DFT results

Compound	Theory	Longitudinal speed of sound in a polycrystal [km/s]	Transverse speed of sound in a polycrystal [km/s]	Elastic Debye temperature [K]
fluorite NpO2	PET-OMat-S (machine-learned potential)	4.967	2.605	367.6